Computed values

crystal  space group  theory  remark  result
Mg2CaS3  P-3m1, #164  DFT (r2SCAN)  -  unit cell volume 116.1 Å³; number of formula units Z 1
RhTa  Pmma, #51  DFT (r2SCAN)  -  unit cell volume 187.5 Å³; number of atoms in the cell 12
Sn2InAu3  P6/mmm, #191  r²SCAN-L  -  unit cell volume (6 atoms) 149.0 Å³
InZr3N  P-1, #2  DFT (r2SCAN)  -  unit cell volume (Z = 2) 186.3 Å³
Nb2Na2Se3Te  P3m1, #156  mBEEF  -  unit cell volume 169.0 Å³; number of atoms in the cell 8
Ag  Fm-3m  DFT (PBE)  -  unit cell volume 71.33 Å³; number of atoms in the cell 4
KBiTi2O6  P4mm  hybrid DFT (HSE06)  doubtful: it relaxed to a cell whose proportions differ from the given one's by over 8%  unit cell volume (Z = 1) 134.7 Å³
PtCo  Pm-3m, #221  PET-OMat-S (machine-learned potential)  -  unit cell volume 27.12 Å³; number of formula units Z 1
BiS2  C2/m, #12  r²SCAN+D3(BJ)  -  unit cell volume 575.2 Å³; number of formula units Z 8
L12 Cu3Al  -  DFT (PBEsol)  -  unit cell volume (4 atoms) 48.09 Å³
NiNb2Si2  Immm, #71  DFT-LDA  -  unit cell volume 138.3 Å³; number of formula units Z 2; volume per atom 13.83 Å³
AgAuSrBa  F-43m, #216  PET-OMat-S (machine-learned potential)  -  unit cell volume (16 atoms) 510.5 Å³
Hg2SnSiP4  I-4  r²SCAN+rVV10  -  unit cell volume 367.4 Å³; number of formula units Z 2
IrTi7  Fmmm  DFT (r2SCAN)  -  unit cell volume (32 atoms) 529.6 Å³
Ta4Ti2C3As3  C2/c, #15  DFT (r2SCAN)  -  unit cell volume 664.3 Å³; number of atoms in the cell 48; volume per atom 13.84 Å³
VLi3O4  I-42m, #121  PET-MAD-S 1.6 (machine-learned potential)  -  unit cell volume 168.3 Å³; number of formula units Z 2; volume per atom 10.52 Å³
Ba4RbSb3O  I4/mcm, #140  r²SCAN+rVV10  -  unit cell volume 1320 Å³; number of formula units Z 4
SnAu2SrS4  I222, #23  r²SCAN+rVV10  -  unit cell volume 398.4 Å³; number of atoms in the cell 16; volume per atom 24.90 Å³
Ni4InCo  Pm, #6  DFT (r2SCAN)  -  unit cell volume 73.01 Å³; number of formula units Z 1; volume per atom 12.17 Å³
SnAg3Cu2  Cmmm, #65  PET-OMAD-S (machine-learned potential)  doubtful: it relaxed to a cell whose proportions differ from the given one's by over 8%  unit cell volume (Z = 2) 190.1 Å³; volume per atom 15.84 Å³
In2Se3  Pc, #7  DFT (r2SCAN)  -  unit cell volume 273.7 Å³; number of atoms in the cell 10
MoAl3  I4/mmm  optB88-vdW  -  unit cell volume 123.5 Å³; number of atoms in the cell 8
TaZr6ScC8  Fm-3m, #225  DFT (r2SCAN)  -  unit cell volume 815.4 Å³; number of atoms in the cell 64
Sn2Ag  R-3m, #166  MACE-MPA-0 (machine-learned potential)  doubtful  unit cell volume (hexagonal axes, 9 atoms) 238.7 Å³
CdGePAs  I212121  MACE-MPA-0 (machine-learned potential)  -  unit cell volume 393.6 Å³; number of atoms in the cell 16
VMnLiO4  I212121, #24  r²SCAN+U  -  unit cell volume (28 atoms) 347.2 Å³
SnSi2O6  C222, #21  DFT (r2SCAN)  -  unit cell volume (18 atoms) 290.3 Å³
InBP2  R3m, #160  MACE-MPA-0 (machine-learned potential)  -  unit cell volume (hexagonal axes) 219.2 Å³; number of formula units Z 3
VTiTa2B4  P2/m, #10  DFT (PBEsol)  -  unit cell volume 89.40 Å³; number of atoms in the cell 8
MnNa2O2F  C2/m, #12  PBE+U  -  unit cell volume 279.6 Å³; number of formula units Z 4
GaInScMg  Pmmm, #47  HSE12s  -  unit cell volume 80.47 Å³; number of atoms in the cell 4
KNa2Ag3As2  R-3m  DFT (r2SCAN)  -  unit cell volume (hexagonal axes) 581.0 Å³; number of atoms in the cell 24